First-principles data

At the DFT-r2SCAN level, intermetallic NaLiMgSn in F-43m shows a volume of the conventional unit cell (16 atoms) of 344.0 Å³. At the BEEF-vdW level, LiScPt in Cmcm shows a unit-cell volume of 209.6 Å³ and a number of atoms in the cell of 12. At the DFT-r2SCAN level, Ta5Mg3Si4N14 in P3m1 shows a unit cell volume of 275.9 Å³ and a number of atoms in the cell of 26. According to WC, In2Ga2As3Sb in R3m has a volume of the unit cell (hexagonal axes) of 660.0 Å³ and a number of formula units Z of 3. According to WC, intermetallic Ti2WAl in P4/mmm has a cell volume of 63.22 Å³ and a number of atoms in the cell of 4. According to DFT (LDA), intermetallic Ta9Sn2Pb in C2/m has a cell volume V (24 atoms) of 431.0 Å³ and a volume per atom of 17.96 Å³. According to DFT-r2SCAN, PtPdTe2S2 in P2/m has a unit cell volume of 135.4 Å³ and a number of atoms in the cell of 6. According to DFT-r2SCAN, Fe8Si (iron silicide) in C2/m has a cell volume (Z = 4) of 415.4 Å³. According to BLYP, intermetallic Sc2AgGa3 in Pmm2 has a conventional cell volume of 116.2 Å³ and a number of atoms in the cell of 6. According to r2SCAN+rVV10, LiTlBaMgP2O12S in P-3 has a volume of the conventional unit cell of 471.2 Å³, a number of atoms in the cell of 38 and a volume per atom of 12.40 Å³. At the PET-OMat-S (machine-learned potential) level, intermetallic AgCuAl3 in Imm2 shows a volume of the conventional unit cell (Z = 2) of 155.3 Å³ and a volume per atom of 15.53 Å³. At the DFT-PBEsol level, ZnMg3Ge8O20 in Pm shows a cell volume of 324.3 Å³ and a number of formula units Z of 1. At the DFT (LDA) level, HfNbN2 (hafnium niobium nitride) in P-6m2 shows a unit-cell volume (Z = 1) of 43.12 Å³. According to DFT-r2SCAN, SrZn2Si2N in Fmmm has a volume of the unit cell of 410.5 Å³, a number of formula units Z of 4 and a volume per atom of 17.10 Å³. According to DFT-HSE06, intermetallic VIrRhCo in Pmmm has a unit cell volume of 49.89 Å³, a number of formula units Z of 1 and a volume per atom of 12.47 Å³. According to r2SCAN+D3(BJ), Zn5S2Se2Te in R3m has a cell volume (hexagonal axes) of 665.1 Å³ and a number of formula units Z of 3. At the r2SCAN+U level, AgUF6 in P42/m shows a cell volume of 233.0 Å³ and a number of atoms in the cell of 16. According to SevenNet-0 (machine-learned potential), Pb2ZnTe3 in Immm has a volume of the conventional unit cell (Z = 2) of 378.7 Å³ and a volume per atom of 31.55 Å³. At the PET-OMat-S (machine-learned potential) level, Au3AgCsRbP2 in Cm shows a unit cell volume (16 atoms) of 547.2 Å³. At the DFT-r2SCAN level, intermetallic WRuRhPt in Pmmm shows a cell volume V (Z = 1) of 57.87 Å³. According to SevenNet-0 (machine-learned potential), KScHf2O6 (potassium scandium hafnium oxide) in P4/mmm has a volume of the unit cell of 135.4 Å³ and a number of atoms in the cell of 10. According to DFT-HSE06, Mg3BN3 in P63/m has a conventional cell volume of 140.3 Å³ and a number of atoms in the cell of 14. According to r2SCAN+rVV10, Cs2NiHgH6 (cesium nickel mercury hydride) in Fm-3m has a conventional cell volume of 665.6 Å³ and a number of atoms in the cell of 40. According to PET-OMat-S (machine-learned potential), Co2ZnB (cobalt zinc boride) in P21/m has a cell volume of 80.90 Å³, a number of atoms in the cell of 8 and a volume per atom of 10.11 Å³. According to DFT-r2SCAN, LaPt2Si2 in I4/mmm has a volume of the conventional unit cell of 547.5 Å³, a number of formula units Z of 6 and a volume per atom of 18.25 Å³. According to r2SCAN+rVV10, AgAlS2 (silver aluminum sulfide) in P3m1 has a volume of the unit cell of 72.51 Å³ and a number of atoms in the cell of 4. At the rev-vdW-DF2 level, BaAuSi (barium gold silicide) in P-6m2 shows a cell volume (Z = 1) of 81.21 Å³. At the MACE-MPA-0 (machine-learned potential) level, AgAlSnSe4 (silver aluminum tin selenide) in I-4 shows a conventional cell volume (Z = 2) of 393.1 Å³. At the r2SCAN+rVV10 level, K2NaSmCl6 (potassium sodium samarium chloride) in P21/c shows a unit cell volume (Z = 2) of 560.8 Å³. According to DFT-r2SCAN, AgCuSnTe3 (silver copper tin telluride) in P21/m has a volume of the conventional unit cell (Z = 2) of 318.9 Å³. At the DFT (LDA) level, alpha-W2YbKO8 shows a unit cell volume (Z = 4) of 593.3 Å³ and a volume per atom of 12.36 Å³. At the DFT-PBEsol level, Pd4AuGaP (palladium gold gallium phosphide) in P4/mmm shows a unit cell volume (7 atoms) of 104.5 Å³.